the Im-3m Ta(100)/Pna2_1 MgSiN2(100) interface was studied in r²SCAN+rVV10, where its minimum atom–atom distance between film and substrate equals 2.07 Å and its interface dipole potential step ΔV equals 0.95 eV.